Simulation summary

- CoAlO<sub>3</sub> (cobalt aluminum oxide) (space group No. 161): r2SCAN+U volume of the conventional unit cell (hexagonal axes) 255.3 Å³, number of formula units Z 6
- Co<sub>3</sub>Si<sub>2</sub> (cobalt silicide) (space group No. 187): PBEsol volume of the unit cell (5 atoms) 57.45 Å³
- CaNRhSi (space group No. 129): MS-PBEl conventional cell volume (Z = 2) 127.0 Å³
- monoclinic Hf2SSeTe2 (space group Pm): optB88-vdW volume of the conventional unit cell 165.5 Å³, number of formula units Z 1, volume per atom 27.59 Å³